Simulation summary

compound & symmetry & method & remark & result \\
\hline
Heusler MnCo$_{2}$Ga & Fm$\bar{3}$m & WC & - & total spin moment per formula unit 4.08 μB \\
gallium aluminum nitride (Ga$_{2}$AlN$_{3}$) & Cmc2$_{1}$ & DFT-r2SCAN & - & magnetic moment per formula unit 0.00 μB \\
alpha-MnMoO$_{4}$ & - & r2SCAN+rVV10 & - & total spin moment per formula unit 0.00 μB \\
Mg2TiPN4 & Fmm2 & DFT-PBEsol & - & net moment 0.00 μB/formula unit \\
Cr3C2 & Pnma & BEEF-vdW & - & total magnetic moment 0.00 μB per formula unit \\
NaAl(SO$_{4}$)$_{2}$ & C2/m & DFT-r2SCAN & - & total magnetization per formula unit 0.00 μB \\
manganese boride (MnB) & I4$_{1}$/amd & DFT-r2SCAN & - & magnetic moment 2.19 μB per formula unit \\
Mn3FeSe6 & R3 & DFT-r2SCAN & - & net magnetic moment 7.0 μB/formula unit \\
gadolinium titanium oxide (GdTiO$_{3}$) & Pnma & DFT-r2SCAN & - & net moment 6.0 μB/formula unit \\
Ti$_{2}$NF$_{2}$ MXene & - & DFT-r2SCAN & - & net magnetic moment 0.00 μB per formula unit \\
gadolinium cobalt germanide (GdCo$_{2}$Ge$_{2}$) & I4/mmm & DFT-HSE06 & not the ground state; doubtful: the cell isn't fully relaxed & total magnetic moment 10.21 μB/formula unit \\
platinum indium silicide (PtInSi$_{2}$) & P2$_{1}$/c & DFT-r2SCAN & - & net moment 0.00 μB/formula unit \\